The O self-interstitial (O_i) in scheelite-type yttrium orthovanadate was studied in r2SCAN with HSE06 band edges, where its (2+/+) double donor level above the valence band equals 0.62 eV, its (2+/+) double donor level below the conduction band equals 3.78 eV, its (+/0) donor level above the valence band equals 1.12 eV, its (+/0) donor level below the conduction band equals 3.28 eV, its (0/2-) transition level above the valence band equals 2.77 eV and its (0/2-) transition level below the conduction band equals 1.63 eV. Within PBE0, Y on Zr's site next to a vacancy of O in ZrSiO4 (I41/amd) is found to have a (+/-) transition level above the valence band of 4.06 eV. Within HSE06, an O dopant on an As site (O_As) in monoclinic ordered ZnSnAs0.5P1.5 (C2, No. 5) is found to have a (+/-) transition level above the valence band of 0.87 eV and a (+/-) transition level below the conduction band of 0.52 eV. Within r2SCAN+rVV10 with HSE06 band edges, Rb vacancy in Rb2AgNbS4 (Fddd) (remark: further charges may be stable) is found to have a (0/-) acceptor level above the valence band of 0.69 eV and a (0/-) acceptor level below the conduction band of 2.44 eV. Within HSE06, a Pb-site vacancy (V_Pb) in monoclinic Pb3GeO5 (P21, No. 4) (Wyckoff position 2a (0.01, 0, 0.02)) (remark: further charges may be stable) is found to have a (2+/2-) transition level above the valence band of 0.95 eV and a (2+/2-) transition level below the conduction band of 2.36 eV. A Ru antisite on the Mg site (Ru_Mg) in hexagonal LiMg2RuH7 (P63/mmc, No. 194) was studied in r2SCAN with HSE06 band edges (remark: further charges may be stable), where its (4+/3+) transition level above the valence band equals 0.68 eV, its (4+/3+) transition level below the conduction band equals 3.87 eV, its (3+/2+) triple donor level above the valence band equals 1.31 eV, its (3+/2+) triple donor level below the conduction band equals 3.24 eV, its (2+/+) double donor level above the valence band equals 1.82 eV and its (2+/+) double donor level below the conduction band equals 2.73 eV. Within r2SCAN+rVV10 with HSE06 band edges, a Cd-site vacancy (V_Cd) in orthorhombic ordered Hg0.25Cd0.75Se (Pmn21, No. 31) (4b (0.25, 0.67, 0.0)) is found to have a (2+/0) transition level above the valence band of 0.24 eV, a (2+/0) transition level below the conduction band of 0.89 eV, a (-/2-) double acceptor level above the valence band of 0.64 eV and a (-/2-) double acceptor level below the conduction band of 0.50 eV. Within r2SCAN with HSE06 band edges, Hf vacancy in HfTiO4 (I-4m2) (remark: further charges may be stable; By its imaginary polar vibration the perfect crystal would distort at 0 K, and these numbers are for the undistorted form) is found to have a (2+/+) double donor level above the valence band of 0.81 eV, a (2+/+) double donor level below the conduction band of 2.95 eV, a (+/4-) transition level above the valence band of 1.17 eV and a (+/4-) transition level below the conduction band of 2.60 eV. Within DD-RSH-CAM, a F-site vacancy (V_F) in rhombohedral cesium hexafluoroantimonate (R-3, No. 148) is found to have a (+/0) donor level above the valence band of 7.97 eV, a (+/0) donor level below the conduction band of 4.45 eV, a (0/-) acceptor level above the valence band of 9.34 eV and a (0/-) acceptor level below the conduction band of 3.08 eV. Within r2SCAN+rVV10 with HSE06 band edges, a N dopant on a Te site (N_Te) in monoclinic InGa2Te3 (C2/m, No. 12) (4i Wyckoff site with reduced coordinates (0.15, 0, 0.05)) is found to have a (+/0) donor level above the valence band of 0.01 eV, a (+/0) donor level below the conduction band of 1.61 eV, a (0/-) acceptor level above the valence band of 0.23 eV and a (0/-) acceptor level below the conduction band of 1.39 eV. Y on Ca's site next to interstitial F in CaF2 (Fm-3m) was studied in PBE0 (remark: the host may rearrange around Y_Ca–F_i(-1)), where its (0/-) acceptor level above the valence band equals 9.51 eV. Within HSE06, an As dopant on a Se site (As_Se) in zinc blende magnesium selenide (F-43m, No. 216) (remark: further charges may be stable) is found to have a (3+/+) transition level above the valence band of 0.28 eV, a (3+/+) transition level below the conduction band of 3.39 eV, a (+/0) donor level above the valence band of 0.94 eV, a (+/0) donor level below the conduction band of 2.72 eV, a (0/-) acceptor level above the valence band of 1.70 eV and a (0/-) acceptor level below the conduction band of 1.97 eV. Y on Ba's site in rock-salt BaS (Fm-3m) was studied in r2SCAN+rVV10 with HSE06 band edges, where its (+/0) donor level above the valence band equals 3.08 eV and its (+/0) donor level below the conduction band equals 0.04 eV. A Si dopant on a vanadium site (Si_V) in tetragonal AgZnVO4 (I-4, No. 82) was studied in HSE06 (remark: further charges may be stable), where its (0/-) acceptor level above the valence band equals 0.96 eV and its (0/-) acceptor level below the conduction band equals 2.80 eV. Within HSE06, a Pm dopant on a Hg site (Pm_Hg) in rhombohedral ordered Hg0.5Cd0.5Se0.5S0.5 (R3m, No. 160) (remark: 4f levels left out) is found to have a (+/0) donor level above the valence band of 0.69 eV and a (+/0) donor level below the conduction band of 0.00 eV. A Ga dopant on a Be site (Ga_Be) in orthorhombic BeSeO3·H2O (P212121, No. 19) was studied in r2SCAN with HSE06 band edges (remark: further charges may be stable), where its (+/-) transition level above the valence band equals 3.99 eV and its (+/-) transition level below the conduction band equals 2.59 eV. A F dopant on a Te site (F_Te) in monoclinic CsAgHfTe3 (P21/m, No. 11) (on the 2e position, fractional coordinates 0.75, 0.25, 0.43) was studied in HSE06, where its (+/0) donor level above the valence band equals 0.73 eV and its (+/0) donor level below the conduction band equals 0.05 eV. Within r2SCAN with HSE06 band edges, a S dopant on an O site (S_O) in monoclinic yttrium pentaphosphate (C2/c, No. 15) (frac. coords [0.08, 0.07, 0.09], Wyckoff symbol 8f) (remark: further charges may be stable) is found to have a (2+/+) double donor level above the valence band of 1.21 eV, a (2+/+) double donor level below the conduction band of 6.28 eV, a (+/0) donor level above the valence band of 1.73 eV and a (+/0) donor level below the conduction band of 5.77 eV. A N dopant on a Te site (N_Te) in cubic ordered Cd0.875Zn0.125Te (F-43m, No. 216) (on the 16e position, fractional coordinates 0.87, 0.87, 0.87) was studied in HSE06, where its (0/-) acceptor level above the valence band equals 0.08 eV and its (0/-) acceptor level below the conduction band equals 1.53 eV. Within DD-RSH-CAM, interstitial O in YB3O6 (Ibam) (remark: further charges may be stable) is found to have a (0/-) acceptor level above the valence band of 3.21 eV, a (0/-) acceptor level below the conduction band of 5.93 eV, a (-/2-) double acceptor level above the valence band of 3.62 eV and a (-/2-) double acceptor level below the conduction band of 5.52 eV. Within r2SCAN with HSE06 band edges, a Tm dopant on a Zn site (Tm_Zn) in orthorhombic Zn2GaO2N (Cmc21, No. 36) (remark: further charges may be stable; 4f levels left out) is found to have a (+/0) donor level above the valence band of 2.61 eV and a (+/0) donor level below the conduction band of 0.03 eV. Within HSE06, a substitutional Al dopant next to a substitutional Se dopant (Al_Si–Se_Si) in c-silicon is found to have a (+/0) donor level above the valence band of 0.92 eV and a (+/0) donor level below the conduction band of 0.22 eV. A Ni dopant on a Zn site (Ni_Zn) in orthorhombic ordered Cd0.5Zn0.5S (Pna21, No. 33) was studied in r2SCAN with HSE06 band edges, where its (+/0) donor level above the valence band equals 0.56 eV, its (+/0) donor level below the conduction band equals 2.12 eV, its (0/-) acceptor level above the valence band equals 2.32 eV and its (0/-) acceptor level below the conduction band equals 0.36 eV. A Cu interstitial (Cu_i) in cristobalite-type boron phosphate (I-4, No. 82) was studied in DD-RSH-CAM (remark: further charges may be stable), where its (2+/+) double donor level above the valence band equals 4.85 eV and its (2+/+) double donor level below the conduction band equals 7.57 eV. A H interstitial (H_i) in triclinic SrZr(PO4)2 (P-1, No. 2) was studied in r2SCAN with HSE06 band edges, where its (+/-) transition level above the valence band equals 4.35 eV and its (+/-) transition level below the conduction band equals 1.75 eV. Within HSE06, a Na-site vacancy (V_Na) in hexagonal monosodium phosphoramidate (P63, No. 173) (remark: further charges may be stable) is found to have a (0/-) acceptor level above the valence band of 0.62 eV and a (0/-) acceptor level below the conduction band of 6.44 eV. The O self-interstitial (O_i) in M'-type yttrium tantalate was studied in r2SCAN with HSE06 band edges, where its (2+/+) double donor level above the valence band equals 0.52 eV, its (2+/+) double donor level below the conduction band equals 5.16 eV, its (+/0) donor level above the valence band equals 0.92 eV, its (+/0) donor level below the conduction band equals 4.75 eV, its (0/2-) transition level above the valence band equals 2.65 eV and its (0/2-) transition level below the conduction band equals 3.02 eV. A Ga dopant on a P site (Ga_P) in zinc blende indium phosphide (F-43m, No. 216) was studied in HSE06 (remark: Ga_P(+1) can rearrange into a lower defect), where its (4+/+) transition level above the valence band equals 0.06 eV, its (4+/+) transition level below the conduction band equals 1.29 eV, its (+/0) donor level above the valence band equals 0.53 eV and its (+/0) donor level below the conduction band equals 0.83 eV. Within HSE06, F on O's site in MgCdO2 (R-3m) is found to have a (+/0) donor level above the valence band of 2.92 eV and a (+/0) donor level below the conduction band of 0.02 eV. Within HSE06, a P dopant on a Si site (P_Si) in trigonal ordered Ge0.25Si0.75O2 (P3221, No. 154) (3a position, fractional coordinates 0.73, 0, 2/3) is found to have a (+/-) transition level above the valence band of 5.23 eV and a (+/-) transition level below the conduction band of 1.74 eV. Within r2SCAN with HSE06 band edges, an As antisite on the vanadium site (As_V) in triclinic Ag2VO2(AsO4) (P-1, No. 2) (remark: further charges may be stable) is found to have a (+/0) donor level above the valence band of 0.66 eV and a (+/0) donor level below the conduction band of 2.25 eV. Interstitial As in CaCuAs (P63/mmc) was studied in HSE06 (remark: further charges may be stable), where its (0/-) acceptor level above the valence band equals 0.00 eV and its (0/-) acceptor level below the conduction band equals 0.52 eV.